Simulation summary

- Ba$_{2}$CaO$_{6}$Re [P$\bar{1}$, No. 2]: HSE06 size of the largest magnetic moment inside any rhenium atomic sphere 0.44 μB
- Ba3Cu2Sc2O5S2 [I4/mmm], holes: HSE06 + spin-orbit coupling largest ratio of power factor to scattering time at 300 K 10 ×10¹⁰ W/(m K² s), largest ratio of power factor to scattering time at 600 K 19 ×10¹⁰ W/(m K² s), largest ratio of power factor to scattering time at 900 K 27 ×10¹⁰ W/(m K² s)